Computed values

Compound	Space group	Case	Functional	Remark	Result
Be2SnGeP4	I-4	O incorporated on the P sublattice (O_P)	r2SCAN with HSE06 band edges	-	(+/0) level relative to the valence band maximum 0.42 eV; (+/0) level's depth below the conduction band minimum 1.21 eV; (0/−) level relative to the valence band maximum 0.71 eV; (0/−) level's depth below the conduction band minimum 0.92 eV
TlDySe2	R-3m	F on Se's site	r2SCAN+rVV10 with HSE06 band edges	4f levels left out	(+/0) level relative to the valence band maximum 1.26 eV; (+/0) level's depth below the conduction band minimum 0.44 eV; (0/−) level relative to the valence band maximum 1.54 eV; (0/−) level's depth below the conduction band minimum 0.16 eV
YAg2GaS4	P1	S vacancy (V_S), Wyck. 1a, frac. coords. 0.35 0.31 0.65	r2SCAN with HSE06 band edges	further charges may be stable	(2+/0) level relative to the valence band maximum 1.04 eV; (2+/0) level's depth below the conduction band minimum 0.72 eV
SrLa2O4	Fd-3m	H at an interstitial site (H_i)	HSE06	-	(+/−) level relative to the valence band maximum 3.67 eV; (+/−) level's depth below the conduction band minimum 1.48 eV
YVO4	Cmcm	Si incorporated on the vanadium sublattice (Si_V)	r2SCAN with HSE06 band edges	further charges may be stable	(0/−) level relative to the valence band maximum 1.22 eV; (0/−) level's depth below the conduction band minimum 3.66 eV
NaY(PO4)F	C2/m	O self-interstitial (O_i)	r2SCAN with HSE06 band edges	further charges may be stable	(2+/+) level relative to the valence band maximum 0.59 eV; (2+/+) level's depth below the conduction band minimum 6.93 eV; (+/0) level relative to the valence band maximum 1.20 eV; (+/0) level's depth below the conduction band minimum 6.32 eV; (0/2−) level relative to the valence band maximum 3.65 eV; (0/2−) level's depth below the conduction band minimum 3.87 eV
CaC2	I4/mmm	B incorporated on the C sublattice (B_C)	r2SCAN with HSE06 band edges	-	(+/0) level relative to the valence band maximum 2.54 eV; (+/0) level's depth below the conduction band minimum 0.07 eV
HfO2	Pca2_1	Y–Y defect pair (Y_Hf–Y_Hf)	HSE06	the host may rearrange around Y_Hf–Y_Hf(+2); the host may rearrange around Y_Hf–Y_Hf(+1)	(2+/+) level relative to the valence band maximum 0.44 eV; (2+/+) level's depth below the conduction band minimum 5.64 eV
Cu2HgSnTe4	I-42m	Mg on Cu's site	r2SCAN+rVV10 with HSE06 band edges	further charges may be stable	(+/0) level relative to the valence band maximum 0.38 eV; (+/0) level's depth below the conduction band minimum 0.01 eV
Ta2FePtSn2	I-42d	N incorporated on the Sn sublattice (N_Sn)	r2SCAN with HSE06 band edges	further charges may be stable	(+/−) level relative to the valence band maximum 0.52 eV; (+/−) level's depth below the conduction band minimum 0.88 eV; (−/3−) level relative to the valence band maximum 0.58 eV; (−/3−) level's depth below the conduction band minimum 0.83 eV
BaLa2In2O7	P4_2/mnm	La antisite on the Ba site (La_Ba)	r2SCAN with HSE06 band edges	-	(+/0) level relative to the valence band maximum 4.07 eV; (+/0) level's depth below the conduction band minimum 0.01 eV
alpha-quartz SiO2	P3221	C on O's site next to interstitial K	PBE0	C_O–K_i(+3) may not be converged; C_O–K_i(+2) may not be converged; the host may rearrange around C_O–K_i(+3)	(3+/2+) level relative to the valence band maximum 1.31 eV